First-principles data

orthorhombic RhAsSe in Pbca by r²SCAN+rVV10 → magnetic moment per atom 0.00 μB per atom
tetragonal Nd₂WO₆ (neodymium oxytungstate) in I4₁/acd by r2SCAN meta-GGA (remark: 4f moments left out) → magnetic moment per atom 0.00 μB per atom